Simulation summary

With PBEsol, we obtain for Hf5SnSe12 (#22) a conventional cell volume of 1810 Å³ and a number of atoms in the cell of 72.

Calculations on Ag4Ti3S8 (#156) with r2SCAN+rVV10 yield a unit cell volume of 298.9 Å³ and a number of atoms in the cell of 15.

Calculations on Cu3Au-type Pd3Sn with vdW-DF-cx yield a cell volume V (4 atoms) of 63.16 Å³.

Calculations on Ta2Nb2C3 (R3m) with HSE06 yield a volume of the conventional unit cell (hexagonal axes) of 257.1 Å³ and a number of atoms in the cell of 21.